DFT results

When Ba3SiS5 (Pnma) is measured, the density is 4.04 g/cm³ (X-ray diffraction).
Q: What does r2SCAN+rVV10 give for Ba3SiS5 (space group No. 62)?
A: The shear modulus is 24.8 GPa, the Young's modulus is 63.1 GPa, the Poisson ratio is 0.27, the density is 4.12 g/cm³, the hydrostatic bulk modulus is 45.1 GPa and the universal anisotropy index is 0.12.

Task: estimate the r²SCAN result for ScNi5 (space group No. 65).
Answer: width of hyperbolic range 0.00 eV and mean interband ε2 from 800 to 2500 nm 45

Task: estimate the r2SCAN+rVV10 result for C12H8FeMoN2O4 (space group No. 11).
Answer: elastic constant (C44) 3.9 GPa, elastic constant (C55) 18.7 GPa, elastic constant (C66) 2.2 GPa, elastic constant (C15) -4.0 GPa, elastic constant (C25) -1.3 GPa and elastic constant (C35) 8.0 GPa

Q: What does r²SCAN give for La2Ag5Al3 (space group No. 115)?
A: The resistivity times mean free path along worst axis is 27.8 ×10⁻¹⁶ Ω m².